compound  symmetry  system  functional  remark  result
Zn4AgAs3  R-3m, no. 166  -  PET-OMAD-S (machine-learned potential)  -  Hill shear modulus 14.84 GPa; Hill Young's modulus EH 41.41 GPa; elastic tensor component C11 98.61 GPa; elastic tensor component C12 61.36 GPa; elastic tensor component C13 46.05 GPa; elastic tensor component C33 92.66 GPa
Cu2InAlS3Se  P1  -  PET-MAD-S 1.6 (machine-learned potential)  -  Hill shear modulus 26.73 GPa; Hill Young's modulus EH 71.26 GPa; polycrystalline Poisson's ratio ν (Hill average) 0.333; longitudinal sound speed in the polycrystalline material 4.873 km/s; aggregate shear-wave velocity VS 2.439 km/s; Debye temperature from elastic constants 297.6 K
AgLi3H4Se2S2  P2, no. 3  2 + 2 superlattice  PET-OMat-S (machine-learned potential)  doubtful: the cell is unstable against strain in DFT  Hill shear modulus 5.41 GPa; Hill Young's modulus EH 14.89 GPa; polycrystalline Poisson's ratio ν (Hill average) 0.377; longitudinal sound speed in the polycrystalline material 3.155 km/s; aggregate shear-wave velocity VS 1.403 km/s; Debye temperature from elastic constants 180.3 K
CuAuSb  P213, no. 198  -  PET-MAD-S 1.6 (machine-learned potential)  -  Hill shear modulus 18.12 GPa; Hill Young's modulus EH 51.27 GPa; elastic tensor component C11 121.4 GPa; elastic tensor component C12 89.47 GPa; elastic tensor component C44 19.71 GPa; polycrystalline Poisson's ratio ν (Hill average) 0.415
TiZrNa2RbCsO6  Amm2, no. 38  -  MACE-MPA-0 (machine-learned potential)  -  Hill shear modulus 18.95 GPa; Hill Young's modulus EH 49.46 GPa; ω_max(Γ) of the simulation cell 747.3 cm⁻¹; formation energy referenced to the Amm2 phases of CsRbNa2Ti2O6 and CsRbNa2Zr2O6 6.030 meV/atom; polycrystalline Poisson's ratio ν (Hill average) 0.305; longitudinal sound speed in the polycrystalline material 4.105 km/s
SnCaBa2Se4  P2/m, no. 10  -  PET-MAD-S 1.6 (machine-learned potential)  -  Hill shear modulus 27.12 GPa; Hill Young's modulus EH 67.56 GPa; polycrystalline Poisson's ratio ν (Hill average) 0.246; longitudinal sound speed in the polycrystalline material 4.030 km/s; aggregate shear-wave velocity VS 2.340 km/s; Debye temperature from elastic constants 245.0 K
Co5MoTi6  Cmmm, no. 65  -  MACE-MPA-0 (machine-learned potential)  -  Hill shear modulus 58.01 GPa; Hill Young's modulus EH 156.8 GPa; polycrystalline Poisson's ratio ν (Hill average) 0.351; longitudinal sound speed in the polycrystalline material 6.060 km/s; aggregate shear-wave velocity VS 2.903 km/s; Debye temperature from elastic constants 406.9 K
Ni2Co2PtFe2  C2/m, no. 12  -  MACE-MPA-0 (machine-learned potential)  -  Hill shear modulus 85.58 GPa; Hill Young's modulus EH 224.2 GPa; polycrystalline Poisson's ratio ν (Hill average) 0.310; longitudinal sound speed in the polycrystalline material 5.402 km/s; aggregate shear-wave velocity VS 2.834 km/s; Debye temperature from elastic constants 411.4 K
Au3PtRu2V2  Fmmm, no. 69  -  SevenNet-l3i5 (machine-learned potential)  -  Hill shear modulus 43.92 GPa; Hill Young's modulus EH 122.7 GPa; ω_max(Γ) of the simulation cell 209.4 cm⁻¹; polycrystalline Poisson's ratio ν (Hill average) 0.397; longitudinal sound speed in the polycrystalline material 4.183 km/s; aggregate shear-wave velocity VS 1.729 km/s
AgRuHfY  P4mm, no. 99  -  PET-MAD-S 1.6 (machine-learned potential)  -  Hill shear modulus 49.76 GPa; Hill Young's modulus EH 127.9 GPa; elastic tensor component C11 205.3 GPa; elastic tensor component C12 50.87 GPa; elastic tensor component C13 63.44 GPa; elastic tensor component C33 138.0 GPa
InPtNb3Hf  P1, no. 1  -  PET-MAD-S 1.6 (machine-learned potential)  -  Hill shear modulus 48.95 GPa; Hill Young's modulus EH 132.6 GPa; polycrystalline Poisson's ratio ν (Hill average) 0.354; longitudinal sound speed in the polycrystalline material 4.339 km/s; aggregate shear-wave velocity VS 2.062 km/s; Debye temperature from elastic constants 261.4 K
ZnHg3Se2Te2  R3m, no. 160  -  PBEsol  -  Hill shear modulus 14.39 GPa; Hill Young's modulus EH 39.15 GPa; elastic tensor component C11 67.16 GPa; elastic tensor component C12 36.16 GPa; elastic tensor component C13 33.40 GPa; elastic tensor component C33 81.47 GPa
CaLaRh2  P4/mmm  -  PET-OMat-S (machine-learned potential)  -  Hill shear modulus 19.93 GPa; Hill Young's modulus EH 54.67 GPa; elastic tensor component C11 109.5 GPa; elastic tensor component C12 70.75 GPa; elastic tensor component C13 45.70 GPa; elastic tensor component C33 101.8 GPa
NiIrGe4  P4/mmm, no. 123  -  MACE-MPA-0 (machine-learned potential)  -  Hill shear modulus 30.29 GPa; Hill Young's modulus EH 84.09 GPa; elastic tensor component C11 156.2 GPa; elastic tensor component C12 103.1 GPa; elastic tensor component C13 105.3 GPa; elastic tensor component C33 195.1 GPa
TiCaF6  Fm-3m, no. 225  -  PBEsol  -  Hill shear modulus 25.32 GPa; Hill Young's modulus EH 67.01 GPa; elastic tensor component C11 164.5 GPa; elastic tensor component C12 12.47 GPa; elastic tensor component C44 9.46 GPa
ZnMn3Ca4  Pmm2, no. 25  -  SevenNet-0 (machine-learned potential)  doubtful: it relaxed to a cell whose proportions differ from the given one's by over 8%  Hill shear modulus 9.15 GPa; Hill Young's modulus EH 23.89 GPa; polycrystalline Poisson's ratio ν (Hill average) 0.306; longitudinal sound speed in the polycrystalline material 3.312 km/s; aggregate shear-wave velocity VS 1.751 km/s; Debye temperature from elastic constants 193.9 K
Mo3CrTi2  R-3m, no. 166  -  MACE-MPA-0 (machine-learned potential)  -  Hill shear modulus 63.35 GPa; Hill Young's modulus EH 170.8 GPa; ω_max(Γ) of the simulation cell 262.8 cm⁻¹; formation energy referenced to the Fd-3m phases of TiCr2 and TiMo2 30.19 meV/atom; polycrystalline Poisson's ratio ν (Hill average) 0.348; longitudinal sound speed in the polycrystalline material 5.990 km/s
YCsSeTe  R3m, no. 160  -  PET-OMat-S (machine-learned potential)  -  Hill shear modulus 17.99 GPa; Hill Young's modulus EH 44.95 GPa; elastic tensor component C11 54.34 GPa; elastic tensor component C12 15.56 GPa; elastic tensor component C13 17.91 GPa; elastic tensor component C33 57.30 GPa
NbK2FrO4  I-42m, no. 121  -  PET-MAD-S 1.6 (machine-learned potential)  -  Hill shear modulus 9.45 GPa; Hill Young's modulus EH 26.02 GPa; elastic tensor component C11 70.82 GPa; elastic tensor component C12 21.86 GPa; elastic tensor component C13 25.39 GPa; elastic tensor component C33 39.52 GPa
Cr7LaO12  Im-3, no. 204  -  MACE-MPA-0 (machine-learned potential)  -  Hill shear modulus 85.06 GPa; Hill Young's modulus EH 224.1 GPa; elastic tensor component C11 336.3 GPa; elastic tensor component C12 139.0 GPa; elastic tensor component C44 77.02 GPa; polycrystalline Poisson's ratio ν (Hill average) 0.318
Pt5Rh4  I4/mmm, no. 139  -  PET-MAD-S 1.6 (machine-learned potential)  -  Hill shear modulus 91.03 GPa; Hill Young's modulus EH 241.9 GPa; elastic tensor component C11 363.0 GPa; elastic tensor component C12 160.1 GPa; elastic tensor component C13 186.1 GPa; elastic tensor component C33 328.7 GPa
In2Al3AsP4  R3m  -  PET-OMAD-S (machine-learned potential)  -  Hill shear modulus 34.37 GPa; Hill Young's modulus EH 88.91 GPa; elastic tensor component C11 124.5 GPa; elastic tensor component C12 49.24 GPa; elastic tensor component C13 40.38 GPa; elastic tensor component C33 137.0 GPa